With r2SCAN+rVV10, we obtain for AgGaSnTe4 (space group I-4) a field gradient Vzz (Sn) of -1.13 ×10²¹ V/m², a field gradient's asymmetry (Sn) of 0.00, a field gradient Vzz (Te) of -40.1 ×10²¹ V/m² and a field gradient's asymmetry (Te) of 0.84.
Calculations on WIn2BiO8 (space group Cmmm) with DFT (r2SCAN) yield an interband ε2 (3 eV) of 2.2 and an interband ε2 (5 eV) of 6.4.
With DFT (r2SCAN), we obtain for ZnAu2Zr (space group Pmmn) a states at the Fermi level of 0.38 per eV per atom.
Calculations on Rb7Na3Er4IO3F21 (space group R3) with G0W0 from r2SCAN (remark: 4f levels left out) yield a calculated least direct gap by G0W0, before the exciton of 8.31 eV.